Calculations on electrons as charge carriers in PbC4NH5S2 in P-1, #2 with HSE06 with spin–orbit coupling yield a Seebeck coefficient at 600 K (doping 1e+18 per cm³) of -720 μV/K, a Seebeck coefficient at 600 K (doping 1e+19 per cm³) of -522 μV/K, a Seebeck coefficient at 600 K (doping 1e+20 per cm³) of -324 μV/K and a Seebeck coefficient at 600 K (doping 1e+21 per cm³) of -126 μV/K.

With HSE06 with spin–orbit coupling, we obtain for holes in Ba3SrCa2Te6 in C2/m a Seebeck coefficient at 600 K (doping 1e+18 per cm³) of 550 μV/K, a Seebeck coefficient at 600 K (doping 1e+19 per cm³) of 354 μV/K, a Seebeck coefficient at 600 K (doping 1e+20 per cm³) of 173 μV/K and a Seebeck coefficient at 600 K (doping 1e+21 per cm³) of 50 μV/K.

With HSE06 with spin–orbit coupling, we obtain for electrons as charge carriers in GaSO4F in C2/c, #15 a Seebeck coefficient at 600 K (doping 1e+18 per cm³) of -496 μV/K, a Seebeck coefficient at 600 K (doping 1e+19 per cm³) of -300 μV/K and a Seebeck coefficient at 600 K (doping 1e+20 per cm³) of -126 μV/K.

With r2SCAN with spin–orbit coupling, we obtain for holes in GaF3 in Cmcm (remark: The holes are so heavy that they may hop rather than move in bands, which the calculation assumes) a Seebeck coefficient at 600 K (doping 1e+18 per cm³) of 841 μV/K, a Seebeck coefficient at 600 K (doping 1e+19 per cm³) of 643 μV/K, a Seebeck coefficient at 600 K (doping 1e+20 per cm³) of 444 μV/K and a Seebeck coefficient at 600 K (doping 1e+21 per cm³) of 249 μV/K.

With r2SCAN with spin–orbit coupling, we obtain for holes in CaCrO4 in I41/amd a Seebeck coefficient at 600 K (doping 1e+18 per cm³) of 836 μV/K, a Seebeck coefficient at 600 K (doping 1e+19 per cm³) of 638 μV/K, a Seebeck coefficient at 600 K (doping 1e+20 per cm³) of 441 μV/K and a Seebeck coefficient at 600 K (doping 1e+21 per cm³) of 251 μV/K.

Calculations on hole transport in BiSiTe3 in R-3, #148 with r2SCAN with spin–orbit coupling (remark: The undoped crystal's own electrons and holes change the coefficient by 10 μV/K or more up to 10¹⁹ per cm³ at 600 K and up to 10¹⁹ at 900 K, and the second set's often at heavier doping and lower temperature too. Those values, of which some even have their sign reversed, hang on the gap, and on giving electrons and holes the same relaxation time. r2SCAN usually makes a gap too narrow. HSE06 gives these bands a gap of 0.39 eV) yield a Seebeck coefficient at 600 K (doping 1e+18 per cm³) of 112 μV/K, a Seebeck coefficient at 600 K (doping 1e+19 per cm³) of 314 μV/K, a Seebeck coefficient at 600 K (doping 1e+20 per cm³) of 172 μV/K and a Seebeck coefficient at 600 K (doping 1e+21 per cm³) of 53 μV/K.

With r2SCAN with spin–orbit coupling, we obtain for electrons in SrBiO2Cl in Cmcm a Seebeck coefficient at 600 K (doping 1e+18 per cm³) of -702 μV/K, a Seebeck coefficient at 600 K (doping 1e+19 per cm³) of -504 μV/K, a Seebeck coefficient at 600 K (doping 1e+20 per cm³) of -307 μV/K and a Seebeck coefficient at 600 K (doping 1e+21 per cm³) of -115 μV/K.

Calculations on hole transport in CdBeSi2P4 in I-4, #82 with r2SCAN with spin–orbit coupling yield a Seebeck coefficient at 600 K (doping 1e+18 per cm³) of 648 μV/K, a Seebeck coefficient at 600 K (doping 1e+19 per cm³) of 452 μV/K, a Seebeck coefficient at 600 K (doping 1e+20 per cm³) of 266 μV/K and a Seebeck coefficient at 600 K (doping 1e+21 per cm³) of 131 μV/K.

With r2SCAN with spin–orbit coupling, we obtain for electrons as charge carriers in potassium hexafluoroaurate (KAuF6) in R-3m, #166 a Seebeck coefficient at 600 K (doping 1e+18 per cm³) of -859 μV/K, a Seebeck coefficient at 600 K (doping 1e+19 per cm³) of -661 μV/K, a Seebeck coefficient at 600 K (doping 1e+20 per cm³) of -462 μV/K and a Seebeck coefficient at 600 K (doping 1e+21 per cm³) of -263 μV/K.

Calculations on electrons as charge carriers in SnBaGe3O9 in P-6c2, #188 with r2SCAN with spin–orbit coupling yield a Seebeck coefficient at 600 K (doping 1e+18 per cm³) of -462 μV/K, a Seebeck coefficient at 600 K (doping 1e+19 per cm³) of -268 μV/K and a Seebeck coefficient at 600 K (doping 1e+20 per cm³) of -102 μV/K.

With HSE06 with spin–orbit coupling, we obtain for electrons as charge carriers in MgB12C2 in Imma, #74 a Seebeck coefficient at 600 K (doping 1e+18 per cm³) of -637 μV/K, a Seebeck coefficient at 600 K (doping 1e+19 per cm³) of -440 μV/K, a Seebeck coefficient at 600 K (doping 1e+20 per cm³) of -251 μV/K and a Seebeck coefficient at 600 K (doping 1e+21 per cm³) of -88 μV/K.

With r2SCAN with spin–orbit coupling, we obtain for hole transport in PbAs2O6 in P-31m, #162 a Seebeck coefficient at 600 K (doping 1e+18 per cm³) of 601 μV/K, a Seebeck coefficient at 600 K (doping 1e+19 per cm³) of 404 μV/K, a Seebeck coefficient at 600 K (doping 1e+20 per cm³) of 216 μV/K and a Seebeck coefficient at 600 K (doping 1e+21 per cm³) of 92 μV/K.

Calculations on electrons in CdIn4P4Se in R3m with r2SCAN with spin–orbit coupling yield a Seebeck coefficient at 600 K (doping 1e+18 per cm³) of -273 μV/K and a Seebeck coefficient at 600 K (doping 1e+19 per cm³) of -112 μV/K.

Calculations on electrons as charge carriers in HfGe2F8 in C2/m, #12 with r2SCAN with spin–orbit coupling yield a Seebeck coefficient at 600 K (doping 1e+18 per cm³) of -715 μV/K, a Seebeck coefficient at 600 K (doping 1e+19 per cm³) of -517 μV/K, a Seebeck coefficient at 600 K (doping 1e+20 per cm³) of -319 μV/K and a Seebeck coefficient at 600 K (doping 1e+21 per cm³) of -125 μV/K.

Calculations on electrons as charge carriers in strontium gallate (SrGa2O4) in P21/c, #14 with r2SCAN with spin–orbit coupling yield a Seebeck coefficient at 600 K (doping 1e+18 per cm³) of -458 μV/K, a Seebeck coefficient at 600 K (doping 1e+19 per cm³) of -264 μV/K and a Seebeck coefficient at 600 K (doping 1e+20 per cm³) of -100 μV/K.

With r2SCAN with spin–orbit coupling, we obtain for electrons as charge carriers in AlNa3P2 in Ibam, #72 a Seebeck coefficient at 600 K (doping 1e+18 per cm³) of -579 μV/K, a Seebeck coefficient at 600 K (doping 1e+19 per cm³) of -382 μV/K, a Seebeck coefficient at 600 K (doping 1e+20 per cm³) of -200 μV/K and a Seebeck coefficient at 600 K (doping 1e+21 per cm³) of -71 μV/K.

Calculations on hole transport in Y3Ba2Si2O8F5 in Pba2, #32 with HSE06 with spin–orbit coupling (remark: The holes are so heavy that they may hop rather than move in bands, which the calculation assumes) yield a Seebeck coefficient at 600 K (doping 1e+18 per cm³) of 766 μV/K, a Seebeck coefficient at 600 K (doping 1e+19 per cm³) of 568 μV/K, a Seebeck coefficient at 600 K (doping 1e+20 per cm³) of 369 μV/K and a Seebeck coefficient at 600 K (doping 1e+21 per cm³) of 165 μV/K.

Calculations on electrons as charge carriers in silica (SiO2) in P6322, #182 with HSE06 with spin–orbit coupling yield a Seebeck coefficient at 600 K (doping 1e+18 per cm³) of -510 μV/K, a Seebeck coefficient at 600 K (doping 1e+19 per cm³) of -314 μV/K and a Seebeck coefficient at 600 K (doping 1e+20 per cm³) of -136 μV/K.

With HSE06 with spin–orbit coupling, we obtain for hole transport in ZnNa2GeO4 in Pc, #7 (remark: The holes are so heavy that they may hop rather than move in bands, which the calculation assumes) a Seebeck coefficient at 600 K (doping 1e+18 per cm³) of 851 μV/K, a Seebeck coefficient at 600 K (doping 1e+19 per cm³) of 653 μV/K, a Seebeck coefficient at 600 K (doping 1e+20 per cm³) of 455 μV/K and a Seebeck coefficient at 600 K (doping 1e+21 per cm³) of 259 μV/K.

With HSE06 with spin–orbit coupling, we obtain for electrons in BaSb2B4O12 in C2/c a Seebeck coefficient at 600 K (doping 1e+18 per cm³) of -536 μV/K, a Seebeck coefficient at 600 K (doping 1e+19 per cm³) of -340 μV/K, a Seebeck coefficient at 600 K (doping 1e+20 per cm³) of -160 μV/K and a Seebeck coefficient at 600 K (doping 1e+21 per cm³) of -32 μV/K.

With r2SCAN with spin–orbit coupling, we obtain for electrons as charge carriers in RhKCs2F6 in Fm-3m, #225 a Seebeck coefficient at 600 K (doping 1e+18 per cm³) of -790 μV/K, a Seebeck coefficient at 600 K (doping 1e+19 per cm³) of -592 μV/K, a Seebeck coefficient at 600 K (doping 1e+20 per cm³) of -393 μV/K and a Seebeck coefficient at 600 K (doping 1e+21 per cm³) of -195 μV/K.

Calculations on electrons as charge carriers in SnAg2SrSe2S2 in C2, #5 with r2SCAN with spin–orbit coupling (remark: The undoped crystal's own electrons and holes change the coefficient by 10 μV/K or more up to 10¹⁸ per cm³ at 600 K and up to 10¹⁹ at 900 K, and the second set's often at heavier doping and lower temperature too. Those values hang on the gap, and on giving electrons and holes the same relaxation time. r2SCAN usually makes a gap too narrow. HSE06 gives these bands a gap of 0.83 eV) yield a Seebeck coefficient at 600 K (doping 1e+18 per cm³) of -307 μV/K, a Seebeck coefficient at 600 K (doping 1e+19 per cm³) of -237 μV/K, a Seebeck coefficient at 600 K (doping 1e+20 per cm³) of -88 μV/K and a Seebeck coefficient at 600 K (doping 1e+21 per cm³) of -66 μV/K.

Calculations on hole transport in half-Heusler NiErSb in F-43m, #216 with HSE yield a Seebeck coefficient at 600 K (doping 1e+18 per cm³) of 214 μV/K, a Seebeck coefficient at 600 K (doping 1e+19 per cm³) of 320 μV/K, a Seebeck coefficient at 600 K (doping 1e+20 per cm³) of 154 μV/K and a Seebeck coefficient at 600 K (doping 1e+21 per cm³) of 46 μV/K.

With HSE06 with spin–orbit coupling, we obtain for hole transport in Ba3Se2S in P-3m1, #164 a Seebeck coefficient at 600 K (doping 1e+18 per cm³) of 656 μV/K, a Seebeck coefficient at 600 K (doping 1e+19 per cm³) of 459 μV/K, a Seebeck coefficient at 600 K (doping 1e+20 per cm³) of 271 μV/K and a Seebeck coefficient at 600 K (doping 1e+21 per cm³) of 126 μV/K.